1. Nb₉Ni₄Ge [No. 140], (100) slab, half a plane of NbGe termination above Nb: r2SCAN meta-GGA mean of the two principal surface stresses (tension positive) 3.1 N/m
2. RhSnS [P21/c], (010) surface, ending in SnS over Rh: r2SCAN meta-GGA mean of the two principal surface stresses (tension positive) -0.1 N/m
3. CuIr₂O₆ [No. 136], (100) slab, 2 O (out of 3 O) termination above O (out of 3 O) and CuIr₂: r2SCAN meta-GGA mean of the two principal surface stresses (tension positive) -1.9 N/m
4. NdMnGeH [No. 129], (100) slab, NdMnGeH termination above NdMnGeH: r2SCAN meta-GGA mean of the two principal surface stresses (tension positive) 0.5 N/m
5. TaNbB [No. 63], (001) slab, TaNbB termination above TaNbB: r2SCAN meta-GGA mean of the two principal surface stresses (tension positive) 3.3 N/m
6. SnP₂O₃Cl₈ [No. 2], (001) slab, half a plane of Cl termination above half a plane of Cl and P: r2SCAN+rVV10 mean of the two principal surface stresses (tension positive) 0.0 N/m
7. Cr3Al [Pm-3n], (100) surface, ending in half a plane of Cr over Cr2Al: r2SCAN meta-GGA mean of the two principal surface stresses (tension positive) 1.0 N/m
8. LaY5S6 [C2/m], (131) surface, ending in LaY5S6 over LaY5S6: r2SCAN meta-GGA mean of the two principal surface stresses (tension positive) 1.9 N/m
9. MgAg₂Zn [No. 225], (111) slab, half a plane of Mg termination above Ag: r2SCAN meta-GGA mean of the two principal surface stresses (tension positive) 1.0 N/m
10. zirconium monosulfide [No. 129], (111) slab, S termination above Zr: r2SCAN meta-GGA mean of the two principal surface stresses (tension positive) 1.5 N/m
11. YZrSb [I4/mmm], (001) surface, ending in Y over Sb: r2SCAN+rVV10 mean of the two principal surface stresses (tension positive) -0.6 N/m
12. BaMnGe [P4/nmm], (001) surface, ending in Ba over Ge: r2SCAN meta-GGA mean of the two principal surface stresses (tension positive) 0.8 N/m
13. Ca3Ag2In4 [C2/m], (20-1) surface, ending in half a plane of Ca over Ag: r2SCAN meta-GGA mean of the two principal surface stresses (tension positive) 0.3 N/m
14. Ni₃Pd₂ [No. 166], (101̄1) slab, half a plane of Ni termination above Pd, Ni and Ni: r2SCAN meta-GGA mean of the two principal surface stresses (tension positive) 1.1 N/m
15. NdPd₂Si₂ [No. 139], (101) slab, half a plane of Nd termination above Pd: r2SCAN meta-GGA mean of the two principal surface stresses (tension positive) 1.1 N/m
16. GdFe2Si2 [I4/mmm], (001) surface, ending in half a plane of Gd over Si: r2SCAN meta-GGA mean of the two principal surface stresses (tension positive) 1.8 N/m